DFT results

With r2SCAN meta-GGA, we obtain for cubic CrMnFe₂ (No. 216) a magnetic moment of 1.24 μB/atom.
Calculations on rhombohedral Sc₂Ru₃Co (No. 166) (+2% uniaxial strain along [0001], other dimensions held) with DFT (PBEsol) yield a magnetic moment of 0.07 μB/atom.